Simulation summary

Within DFT (r2SCAN), Ag2Al3 in P1, #1 is found to have a states at the Fermi level per eV per atom of its element (Ag 4d) of 0.067 and a states at the Fermi level per eV per atom of its element (Al 3p) of 0.27.